First-principles data

According to PBEsol+SOC, tetragonal LuAu₄ (I4/m) has a temperature coefficient of resistivity at room temperature of 0.34 % per K, a 77 K resistivity of 2.3 μΩ·cm, a 8 nm wire resistivity at room temperature along the best of three axes of 24 μΩ·cm, a current-weighted MFP at room temperature of 17 nm, a Drude relaxation time at room temperature of 19 fs and an electronic thermal conductivity LσT at room temperature (Wiedemann–Franz) of 68 W/m-K.